First-principles data

Calculations on an As interstitial in ordered AlSb0.75As0.25 (P-43m, no. 215) (in the growth limit that most favours this defect) with r2SCAN+rVV10 with HSE06 band edges (remark: further charges may be stable) yield an E_f(q = +2, E_F = E_VBM) of 2.52 eV, an E_f(q = +1, E_F = E_VBM) of 2.59 eV and an E_f(q = -1, E_F = E_VBM) of 3.94 eV.
With r2SCAN with HSE06 band edges, we obtain for N on the In site in ordered In0.75Ga0.25N (Cm, no. 8) (Wyckoff 2a, (x, y, z) = (0, 0, 0), μ_i fixed by the compound's decomposition products) (remark: further charges may be stable) an E_f(q = +2, E_F = E_VBM) of 3.74 eV and an E_f(q = +1, E_F = E_VBM) of 4.72 eV.
With r2SCAN with HSE06 band edges, we obtain for Sn on the Bi site in BiCdS2Br (C2/m, no. 12) (in the growth limit that most favours this defect) (remark: further charges may be stable) an E_f(q = +1, E_F = E_VBM) of -0.43 eV, an E_f(q = 0, E_F = E_VBM) of 0.77 eV and an E_f(q = -1, E_F = E_VBM) of 1.82 eV.
Calculations on a S-site vacancy in AgCuIn2S4 (I-42m, no. 121) (in the growth limit that most favours this defect) with r2SCAN with HSE06 band edges (remark: further charges may be stable) yield an E_f(q = +2, E_F = E_VBM) of 1.17 eV, an E_f(q = 0, E_F = E_VBM) of 1.39 eV and an E_f(q = -1, E_F = E_VBM) of 2.83 eV.
With r2SCAN with HSE06 band edges, we obtain for N on S's site in Cu2In2Se3S (C2) (in the growth that favours it most) an E_f(q = 0, E_F = E_VBM) of 3.05 eV and an E_f(q = -1, E_F = E_VBM) of 3.09 eV.
Calculations on an Al-site vacancy in CaAl4S7 (Pmn21, no. 31) (Wyckoff site 4b, x = 0.25, y = 0.84, z = 0.73, growth conditions minimizing the defect formation energy) with r2SCAN with HSE06 band edges yield an E_f(q = +3, E_F = E_VBM) of -0.68 eV, an E_f(q = +2, E_F = E_VBM) of -0.39 eV, an E_f(q = +1, E_F = E_VBM) of 0.36 eV, an E_f(q = 0, E_F = E_VBM) of 2.56 eV, an E_f(q = -1, E_F = E_VBM) of 4.00 eV and an E_f(q = -2, E_F = E_VBM) of 6.81 eV.
With r2SCAN with HSE06 band edges, we obtain for Al on the Hf site in Hf2N2S (P-3m1, no. 164) (in the growth limit that most favours this defect) an E_f(q = 0, E_F = E_VBM) of 2.64 eV and an E_f(q = -1, E_F = E_VBM) of 2.65 eV.
Calculations on H in an interstitial position in rock salt lead monotelluride (Fm-3m, no. 225) (in the growth limit that most favours this defect) with r2SCAN+rVV10 with HSE06 band edges yield an E_f(q = +1, E_F = E_VBM) of 1.25 eV, an E_f(q = 0, E_F = E_VBM) of 2.37 eV and an E_f(q = -1, E_F = E_VBM) of 2.72 eV.
Calculations on P on the O site in cubic scandium sesquioxide (Ia-3, no. 206) (in the growth limit that most favours this defect) with r2SCAN with HSE06 band edges (remark: further charges may be stable) yield an E_f(q = +2, E_F = E_VBM) of -1.47 eV, an E_f(q = 0, E_F = E_VBM) of 4.25 eV and an E_f(q = -1, E_F = E_VBM) of 7.57 eV.
Calculations on a Ge-site vacancy in BeGeN2 (Pna21, no. 33) (atomic chemical potentials pinned by the products of host decomposition) with r2SCAN with HSE06 band edges (remark: further charges may be stable) yield an E_f(q = -2, E_F = E_VBM) of 11.69 eV, an E_f(q = -3, E_F = E_VBM) of 14.57 eV and an E_f(q = -4, E_F = E_VBM) of 18.28 eV.
With r2SCAN with HSE06 band edges, we obtain for Na on the Cu site in Na2Cu4S3 (C2/m, no. 12) (4i site at (0.47, 0, 0.87), under the growth conditions most favorable for the defect) an E_f(q = 0, E_F = E_VBM) of 1.08 eV and an E_f(q = -2, E_F = E_VBM) of 3.04 eV.
With r2SCAN with HSE06 band edges, we obtain for Li on Sr's site in Sr2InNbO6 (P21/c) (in the growth that favours it most) an E_f(q = +1, E_F = E_VBM) of 1.50 eV, an E_f(q = 0, E_F = E_VBM) of 2.37 eV and an E_f(q = -1, E_F = E_VBM) of 3.27 eV.
Calculations on a Ga interstitial in RbGaCr2O8 (C2/m, no. 12) (atomic chemical potentials pinned by the products of host decomposition) with r2SCAN with HSE06 band edges yield an E_f(q = +1, E_F = E_VBM) of 1.84 eV and an E_f(q = 0, E_F = E_VBM) of 4.48 eV.
With r2SCAN+rVV10 with HSE06 band edges, we obtain for Ba on Cs's site in Cs3AsS4 (Pnma) (site 8d at 0.04 0.54 0.3, in the growth that favours it most) (remark: further charges may be stable) an E_f(q = +1, E_F = E_VBM) of -1.40 eV.
Calculations on an O-site vacancy in Hf3GeO8 (I-42m, no. 121) (8i site at (0.21, 0.21, 0.41), under the growth conditions most favorable for the defect) with r2SCAN with HSE06 band edges yield an E_f(q = +2, E_F = E_VBM) of -4.27 eV, an E_f(q = +1, E_F = E_VBM) of -0.95 eV, an E_f(q = 0, E_F = E_VBM) of 1.49 eV and an E_f(q = -1, E_F = E_VBM) of 7.10 eV.
Calculations on Li on the Zn site in Mg2ZnO3 (P-3m1, no. 164) (in the growth limit that most favours this defect) with r2SCAN with HSE06 band edges (remark: further charges may be stable) yield an E_f(q = +1, E_F = E_VBM) of 1.75 eV, an E_f(q = 0, E_F = E_VBM) of 0.99 eV and an E_f(q = -1, E_F = E_VBM) of 1.82 eV.